- Si (001) covered by SiO2, abrupt model: r2SCAN with dielectric-dependent hybrid r2SCAN band edges (remark: the glass was annealed by switching bonds; doubtful; this method missed its lab check) internal photoemission barrier 4.33 eV